Calculated properties

r2SCAN+rVV10 run on La3HfBi5 (space group P63/mcm) finished: modulus of rigidity = 32.7 GPa, modulus of elasticity in tension = 83.1 GPa, Poisson's ratio ν = 0.27, density = 10 g/cm3, bulk modulus −V(∂P/∂V) = 60.6 GPa, Ranganathan–Ostoja-Starzewski anisotropy index = 0.07
r2SCAN+rVV10 run on ZnC4N2H4I2 (space group P2_1/m) finished: abs(C_Q) for N = 3.44 MHz, highest NQR transition frequency for N = 2.90 MHz
r2SCAN and r2SCAN+rVV10 run on In2BaAs2 (space group P2/m) finished: frequency of the highest polar LO mode = 215 1/cm
GGA-PBEsol run on Au4PtNi3 (space group R-3m) finished: heat of formation = 0.14 eV atom⁻¹
r²SCAN run on Sr4CaCr2O6S2 (space group P-4m2) finished: energy above the convex hull = 80 meV atom⁻¹, cohesive energy of the solid = 5.27 eV atom⁻¹, density = 4.33 g/cm3
r2SCAN+rVV10 run on melt-quenched amorphous IZO (Zn:In = 71:29) (remark: a learned potential made the glass) finished: dielectric constant (electronic part) = 4.55, static permittivity ε_s = 13.6
r2SCAN+U run on VLi2Br4 (space group Cmmm) finished: energy offset ΔE to the next same-spin valence band = 0.00 eV
MACE-MPA-0 (machine-learned potential) run on ordered Hf1.5Zr0.5InC (space group P3m1) finished: Voigt–Reuss–Hill shear modulus = 82.74 GPa, E_VRH = 205.8 GPa, second-order elastic constant C11 = 245.9 GPa, second-order elastic constant C12 = 86.40 GPa, second-order elastic constant C13 = 71.16 GPa, second-order elastic constant C33 = 253.1 GPa
r²SCAN run on CaTiO3 (space group Cmcm) finished: density = 4.04 g/cm3 [observed: CaTiO3 (orthorhombic perovskite, Pnma): density = 4044 kg/m³]
r²SCAN run on Al2YbSi2 (space group P-3m1) finished: 5d orbital population per Yb atom (occupied states) = 1.9, barycentre of the filled part of the Yb 5d band referenced to the Fermi energy = -3.86 eV, 4f orbital population per Yb atom (occupied states) = 13.7, barycentre of the filled part of the Yb 4f band referenced to the Fermi energy = -0.27 eV, 3p orbital population per Al atom (occupied states) = 1.9, barycentre of the filled part of the Al 3p band referenced to the Fermi energy = -4.61 eV
r²SCAN run on GaLa2Si2 (space group Immm) finished: average interband ε₂ between 800 and 2500 nm = 27
r²SCAN run on Ga5Ag4Mg2 (space group Immm) finished: hyperbolic window width = 0.00 eV, average interband ε₂ between 800 and 2500 nm = 58